DFT results

Compound	Space group	Functional	Result
NaPd$_2$H$_2$ (sodium palladium hydride)	R$\bar{3}$m, #166	r2SCAN	mass density 7.10 g cm⁻³; cohesive energy per atom 2.99 eV per atom; electronic DOS g(E$_F$) 0.218 per eV per atom
GaAlS$_3$ (gallium aluminum sulfide)	P$\bar{3}$m1, #164	HSE06	calculated energy gap 2.43 eV
Ta$_3$Sb$_2$ (tantalum antimonide)	R$\bar{3}$m, #166	PET-OMAD	(∂P/∂T)_V at room temperature (MLIP) 2.88 MPa/K
Bi2InPSe3	P3m1, trigonal	r2SCAN	ε$_∞$ (r2SCAN) 19.01